Crystal  Space group  Case  Functional  Result
In$_{3}$Al$_{2}$NSb$_{4}$  Imm2  -  SevenNet-l3i5 (machine-learned potential)  lowest q = 0 optical phonon frequency ν$_{opt}$ (minus sign if imaginary) 37.80 cm⁻¹
Zn$_{3}$SnO  Pm-3m  -  DFT-HSE06  lowest q = 0 optical phonon frequency ν$_{opt}$ (minus sign if imaginary) -118.7 cm⁻¹
BaMgW$_{2}$O$_{8}$  I-4m2  -  DFT-HSE06  lowest q = 0 optical phonon frequency ν$_{opt}$ (minus sign if imaginary) -179.6 cm⁻¹
PbO$_{2}$ (lead dioxide)  Pnnm  -  DFT-PBEsol  lowest q = 0 optical phonon frequency ν$_{opt}$ (minus sign if imaginary) 13.07 cm⁻¹
YSc$_{2}$In$_{2}$N$_{5}$  R-3m  biaxially strained by -1.5% in the (0001) plane  DFT-PBEsol  lowest q = 0 optical phonon frequency ν$_{opt}$ (minus sign if imaginary) 83.71 cm⁻¹; average lattice thermal conductivity at 300 K 10.85 W/m-K; κ$_{ph}$(300 K) perpendicular to the c axis 12.85 W/m-K; κ$_{ph}$ ∥ c at 300 K 6.831 W/m-K; directionally averaged lattice thermal conductivity at 300 K without isotope scattering 10.86 W/m-K
Mg$_{2}$Cd$_{3}$Se$_{3}$Te$_{2}$  R3m  -  DFT-r2SCAN  lowest q = 0 optical phonon frequency ν$_{opt}$ (minus sign if imaginary) 23.00 cm⁻¹
Nb5Ni  Cmmm  at 15 GPa  DFT-r2SCAN  lowest q = 0 optical phonon frequency ν$_{opt}$ (minus sign if imaginary) 112.2 cm⁻¹
Be$_{2}$HgZnS$_{4}$  R3m  -  DFT-PBEsol  lowest q = 0 optical phonon frequency ν$_{opt}$ (minus sign if imaginary) 32.61 cm⁻¹